## scacchite (MnCl2) in No. 166
r2SCAN+U+rVV10 results
⟨q_Bader⟩(Mn): 1.45 e
⟨q_Bader⟩(Cl): -0.73 e

## Bi2AgCeLi2 in No. 164
r2SCAN meta-GGA results
⟨q_Bader⟩(Li): 0.86 e
⟨q_Bader⟩(Ce): 1.49 e
⟨q_Bader⟩(Ag): -0.27 e
⟨q_Bader⟩(Bi): -1.47 e